DFT results

At the PBEsol level, D03 TaW3 shows a heat of formation of -0.09 eV per atom.
At the r²SCAN level, Cs2RbPaF8 (space group I-4m2) shows a heat of formation of -3.63 eV per atom.
At the optB86b-vdW level, beta-In2Se3 (space group R-3m) shows a heat of formation of -0.49 eV per atom. When In2Se3 (phase not stated) is measured, the formation enthalpy is -82 kcal/mol (298 K).
At the r²SCAN level, MgNb2Rh3Sb3 (space group Cc) shows a heat of formation of -0.71 eV per atom.
At the r²SCAN level, H4MnO4P2 (space group R-3) shows a heat of formation of -1.29 eV per atom.
At the r²SCAN+rVV10 level, Cl8CsHg2In (space group P-1) shows a heat of formation of -1.28 eV per atom.
According to LDA, CuInSTe (space group I212121) has a heat of formation of -0.36 eV per atom.
According to r²SCAN, CoGe2Pt (space group P21/m) has a heat of formation of -0.31 eV per atom.
According to MACE-MPA-0+D3(BJ) (machine-learned potential), O4S3Sc4 (space group Amm2) has a heat of formation of -2.94 eV per atom.
According to r²SCAN, AsGdORu (space group P4/nmm) has a heat of formation of -2.02 eV per atom.
According to r²SCAN, Co15FeNi4 (space group P4/mmm) has a heat of formation of -0.02 eV per atom.
According to r²SCAN, BaMoN3 (space group C2/m) has a heat of formation of -0.71 eV per atom.
According to r²SCAN, MgTiZn3 (space group P-1) has a heat of formation of -0.08 eV per atom.
According to r²SCAN, GeRuSc (space group P-62m) has a heat of formation of -0.85 eV per atom.
At the r²SCAN level, In2IrLa6Rh (space group R-3) shows a heat of formation of -0.60 eV per atom.
According to r²SCAN, KN2O2ScZr2 (space group P63mc) has a heat of formation of -2.45 eV per atom.
At the r²SCAN level, Os2Ti5 (space group R-3m) shows a heat of formation of -0.51 eV per atom.
According to PBEsol, Hf5AlPb2 (space group I4/mcm) has a heat of formation of -0.23 eV per atom.
According to MACE-MPA-0 (machine-learned potential), Fe8Ag (space group I4/mmm) has a heat of formation of 0.16 eV per atom.
At the r²SCAN level, AgScTe2 (space group P-4m2) (remark: doubtful: it includes the strain energy of another functional's geometry) shows a heat of formation of -0.88 eV per atom.
According to PBEsol, Nb2P4Si4TaW (space group I4mm) has a heat of formation of -0.65 eV per atom.
According to r²SCAN+rVV10, C6H16N6O6 (space group P21/c) has a heat of formation of -0.57 eV per atom.
According to r²SCAN+rVV10, SSeW (space group P-6m2) has a heat of formation of -0.75 eV per atom.
According to r²SCAN, In15MoO24 (space group C2) has a heat of formation of -1.83 eV per atom.